Compound, Space group, Method, Result
GaTiSbO6, P42nm, "the study of doping limits (r2SCAN, against HSE06's band edges)", n-type doping limit (E_CBM − E_F) 0.76 eV; E_F − E_V at the p-type doping limit 2.30 eV
Zn3IO6, R3, "the study of doping limits (r2SCAN, against HSE06's band edges)", n-type doping limit (E_CBM − E_F) 1.21 eV
Sm4Cd2PdPtO12, R3, "the study of doping limits (r2SCAN, against HSE06's band edges)", "n-type doping limit (E_CBM − E_F) 1.22 eV; E_F − E_V at the p-type doping limit 0.76 eV; min(n-type doping limit below CBM, p-type doping limit above VBM) 0.76 eV"
LiLa(CN2)2, P21/m, "the study of doping limits (r2SCAN+rVV10, against HSE06's band edges)", n-type doping limit (E_CBM − E_F) 0.37 eV; E_F − E_V at the p-type doping limit 1.68 eV